crystal & symmetry & functional & result \\
\hline
Y$_2$ScAu & Imm2, orthorhombic & DFT (r2SCAN) & cell volume V (Z = 2) 208.1 Å³ \\
Ag$_2$ZnSi$_2$ & C2/m, monoclinic & DFT (PBEsol) & cell volume V (10 atoms) 174.3 Å³ \\
ScPd & Pm$\bar{3}$m, cubic & DFT (r2SCAN) & cell volume V (Z = 1) 35.83 Å³ \\
Ga$_2$Al$_2$N$_3$P & P3m1, trigonal & PET-OMat-S (machine-learned potential) & cell volume V (8 atoms) 104.7 Å³; volume per atom 13.08 Å³ \\